First-principles data

SnGeSi2O8 [Cmmm, #65] | PBE+D3 | unit cell volume 230.7 Å³ | number of atoms in the cell 24
lanthanum nickel tungsten oxide La2NiWO6 [P21/c, #14] | r2SCAN | unit cell volume 252.6 Å³ | number of atoms in the cell 20